Within drift-diffusion with HSE06 capture coefficients and PBE+U band edges corrected to HSE06, Li–O in 400 nm of Ga20In16N36, doped to 1.6e17 cm⁻³ is found to have an open-circuit potential of 1.26 V.
a 400 nm Ga20In16N36 layer (doping level 3E16/cm³) containing Hg impurities was studied in VASP (PBE+U), where its open-circuit potential equals 1.43 V.